{"formula": "film of stannite-type Ag2ZnSnS4(001) on zinc-blende BN(100)", "xc": "r²SCAN+rVV10 with HSE06 band edges", "VBO (Ag2ZnSnS4 − BN) [eV]": 0.403, "CBO (Ag2ZnSnS4 − BN) [eV]": -4.06}